1. tetragonal BaAgSeF in P4/nmm, V(F), in the growth environment that most promotes this defect: r2SCAN with HSE06 band edges formation energy with Fermi level at valence band top (charge +1) 0.16 eV, formation energy with Fermi level at valence band top (charge 0) 2.20 eV, formation energy with Fermi level at valence band top (charge -1) 4.65 eV
2. monoclinic Li3CoMnO5 in C2/m: r2SCAN+U distance to the next valence band of its spin 0.04 eV
3. Cs2CdV2O6Cl2 in Cm: DFT-r2SCAN mean Bader charge (Cs) 0.90 e, mean Bader charge (Cd) 1.33 e, mean Bader charge (V) 2.24 e, mean Bader charge (O) -1.02 e, mean Bader charge (Cl) -0.73 e
4. BaPdH6 in R-3m: revTPSS volume 11.6 Å³/atom
5. β-copper divanadate in C2/c, (0 0 1) surface, top layer Cu, then O: DFT-r2SCAN surface energy 0.65 J/m2
6. monoclinic PtTlSe in C2/m: DFT-r2SCAN lattice constant a 12.98 Å, lattice constant b 3.748 Å, lattice constant c 6.466 Å, density 10.13 g/cm³, mean distance to the nearest neighbour 2.600 Å, β of the conventional cell 94.55 °
7. tetragonal Na5Nd4Si4O16F in I-4: DFT-r2SCAN electron density of states mass 0.52 m_e, effective density of conduction states at 300 K 9.5e+18 per cm³, distance to the next conduction band 1.03 eV, hole mass 12 m_e, hole density of states mass 13 m_e, effective density of valence states at 300 K 1.2e+21 per cm³
8. trigonal CdZnSeS in P3m1, holes: r2SCAN+SOC (remark: The undoped crystal's own electrons and holes change the coefficient by 10 μV/K or more up to 10¹⁸ per cm³ at 900 K, and the second set's often at heavier doping and lower temperature too. Those values hang on the gap, and on giving electrons and holes the same relaxation time. r2SCAN usually makes a gap too narrow. HSE06 gives these bands a gap of 1.53 eV) highest power factor over relaxation time (300 K) 5.1 ×10¹⁰ W/(m K² s), highest power factor over relaxation time (600 K) 18 ×10¹⁰ W/(m K² s), highest power factor over relaxation time (900 K) 34 ×10¹⁰ W/(m K² s)